DFT results

formula & symmetry & system & functional & result \\
\hline
pyrite-type PdF$_2$ & - & - & r²SCAN & constant-volume heat capacity at 50 K 12.6 J/(mol K); constant-volume heat capacity at 100 K 33.3 J/(mol K); constant-volume heat capacity at 200 K 57.0 J/(mol K); constant-volume heat capacity at 298 K 65.7 J/(mol K); constant-volume heat capacity at 600 K 72.3 J/(mol K); constant-volume heat capacity at 1000 K 73.8 J/(mol K) \\
Zn$_3$MgSc$_4$ & #166 & - & r²SCAN & formation energy relative to the convex hull 12 meV atom⁻¹; atomisation energy per atom 3.09 eV/atom; DOS at E$_F$ 0.74 per eV per atom; unrenormalised electronic heat capacity coefficient 14.08 mJ/(mol K²); mass density 4.27 g/cm³ \\
Bi$_3$In$_2$Au$_4$ & #12 & - & r²SCAN+rVV10 & formation energy relative to the convex hull 101 meV atom⁻¹; atomisation energy per atom 3.15 eV/atom; DOS at E$_F$ 0.42 per eV per atom; unrenormalised electronic heat capacity coefficient 8.82 mJ/(mol K²); mass density 12.36 g/cm³; DFT+SOC formation energy -0.017 eV/atom \\
Mo$_3$WSe$_8$ & #187 & - & r²SCAN+rVV10 & phonon contribution to the entropy (T = 50 K) 28 J/(mol K); phonon contribution to the entropy (T = 100 K) 101 J/(mol K); phonon contribution to the entropy (T = 200 K) 245 J/(mol K); phonon contribution to the entropy (T = 298 K) 350 J/(mol K); phonon contribution to the entropy (T = 600 K) 550 J/(mol K); phonon contribution to the entropy (T = 1000 K) 701 J/(mol K) \\
Tm3Cu4Ge4 & Immm & - & PET-OMat, by thermodynamic integration & melting temperature T$_m$ calculated with a foundation potential 1484 K; latent heat of fusion (universal MLIP) 323 kJ/mol; ΔV/V on melting (uMLIP) 10.0 % \\
AlVMn$_2$ & #123 & - & r²SCAN & formation energy relative to the convex hull 47 meV atom⁻¹; atomisation energy per atom 3.99 eV/atom; DOS at E$_F$ 0.38 per eV per atom; unrenormalised electronic heat capacity coefficient 3.56 mJ/(mol K²); mass density 5.56 g/cm³ \\
Al$_9$Mo$_2$Nb & #69 & - & PBEsol+DMFT & electronic specific heat coefficient 17.64 mJ/(mol K²) \\
ErCs$_3$Te$_3$ & #12 & - & r²SCAN, harmonic, at constant volume & r²SCAN-calculated harmonic lattice heat capacity C$_v$ at 298 K 172.2 J/(mol K) \\
Nb$_{10}$Ge$_6$B & #162 & - & r²SCAN & formation energy relative to the convex hull 0.0 meV atom⁻¹; atomisation energy per atom 6.13 eV/atom; DOS at E$_F$ 0.40 per eV per atom; unrenormalised electronic heat capacity coefficient 16.1 mJ/(mol K²); mass density 8.37 g/cm³ \\
U$_2$ScCs$_3$Se$_6$ & #12 & - & r²SCAN+rVV10 & formation energy relative to the convex hull 11 meV atom⁻¹; atomisation energy per atom 4.59 eV/atom; DOS at E$_F$ 0.07 per eV per atom; unrenormalised electronic heat capacity coefficient 2.0 mJ/(mol K²); mass density 5.98 g/cm³; DFT+SOC formation energy -1.678 eV/atom \\
YNaO$_2$ & #15 & - & r²SCAN & constant-volume heat capacity at 50 K 10.8 J/(mol K); constant-volume heat capacity at 100 K 36.0 J/(mol K); constant-volume heat capacity at 200 K 70.0 J/(mol K); constant-volume heat capacity at 298 K 84.0 J/(mol K); constant-volume heat capacity at 600 K 95.2 J/(mol K); constant-volume heat capacity at 1000 K 98.0 J/(mol K) \\
Au$_5$Ti & #189 & with the lattice vectors of ScAu$_5$ & PBEsol+DMFT & electronic specific heat coefficient 15.792 mJ/(mol K²) \\
Mo2Co3Ir3 & Amm2 & - & r²SCAN & formation energy relative to the convex hull 81 meV atom⁻¹; atomisation energy per atom 5.99 eV/atom; DOS at E$_F$ 0.61 per eV per atom; unrenormalised electronic heat capacity coefficient 11.60 mJ/(mol K²); mass density 14.84 g/cm³; DFT+SOC formation energy -0.142 eV/atom \\
NiMg & #227 & - & r²SCAN & formation energy relative to the convex hull 8 meV atom⁻¹; atomisation energy per atom 3.32 eV/atom; DOS at E$_F$ 0.72 per eV per atom; unrenormalised electronic heat capacity coefficient 3.38 mJ/(mol K²); mass density 4.67 g/cm³ \\
CrV & #74 & - & r²SCAN & formation energy relative to the convex hull 36 meV atom⁻¹; atomisation energy per atom 4.04 eV/atom; DOS at E$_F$ 0.91 per eV per atom; unrenormalised electronic heat capacity coefficient 4.28 mJ/(mol K²); mass density 6.79 g/cm³ \\
Cu$_2$Se$_3$ & #166 & - & PBEsol+DMFT & electronic specific heat coefficient 7.135 mJ/(mol K²) \\